Calculated properties

With PBEsol+DMFT at 600 K, paramagnetic, we obtain for CaAcV2O6 (space group Pmn21) a DMFT mass enhancement of 2.6, a coefficient of the T-linear electronic heat capacity per formula unit in DMFT of 30.1 mJ/(mol K²), a largest equal-time local moment ⟨m_z²⟩^(1/2) from dynamical mean-field theory (DMFT) of 1.78 μB, a largest long-lived local moment along one axis in paramagnetic DMFT of 1.0 μB and a DMFT bandgap Eg in the PM phase of 0.0 eV.